In₃ZnAsSe₄ [No. 1]; r2SCAN+rVV10 shifted to the HSE06 gap; calculated onset above band gap 0.07 eV; onset of direct absorption at 10 per μm 2.86 eV; direct absorption at 589 nm 4.5 per μm; efficiency of an ideal solar cell 0.5 μm thick by direct absorption 26.9 %
C₁₃H₁₃NOS [No. 7]; r2SCAN+rVV10; nearest neighbours (H–O) 1.01 Å; nearest neighbours (H–N) 1.02 Å; nearest neighbours (C–H) 1.08 Å; nearest neighbours (C–O) 1.36 Å; nearest neighbours (C–C) 1.39 Å; nearest neighbours (C–S) 1.77 Å
Mn₃TlK₄Br₁₂ [No. 229]; r2SCAN+U+rVV10; magnetic moment 0.00 μB per atom
wurtzite MgTe; HSE06; lattice constant a 4.577 Å; lattice constant c 7.446 Å; vs lab value: a = 4.53, c = 7.406 Å (wurtzite, 300 K)
SrCu2O4 [I41/a], Cl on O's site; r2SCAN with HSE06 band edges; transition level above valence band (+1/0) 1.65 eV; transition level below conduction band (+1/0) 0.66 eV
rock salt YN, Y 3d core electrons, reference: yttrium, in space group 194; r²SCAN; binding energy from the valence band top 154.97 eV; binding energy shift -0.83 eV; initial state part of the shift -2.29 eV; screening part of the shift 1.45 eV
ordered Mg₀.₅Cd₀.₅S₀.₅Se₀.₅ [No. 160], (0001) plane strained biaxially by -2.25%, remaining dimensions unchanged; PET-OMAD-S (machine-learned potential); energy relative to the unstrained cell 10.03 meV/atom; mean in-plane stress, positive in tension -2.950 GPa
SnMgSeO₆ [No. 149]; SevenNet-0+D3(BJ) (machine-learned potential); lowest optical phonon at the zone centre (negative if imaginary) 103.3 cm⁻¹
MgNa₄Si₂Se₆ [No. 5], -3% axial strain along [100] at fixed cross-section; HSE06; mean distance to the nearest neighbour 2.509 Å; shortest distance from Si to its first shell of neighbours 2.261 Å; longest distance from Si to its first shell of neighbours 2.297 Å
AlCuPtIr [No. 47]; OFR2; volume 13.3 Å³ per atom
Ga₄Pt₅Mn [No. 123]; GGA-PBEsol; lowest optical phonon at the zone centre (negative if imaginary) 28.14 cm⁻¹
Sn₂PtRhSr [No. 129]; r²SCAN; states at the Fermi level 0.40 per eV per atom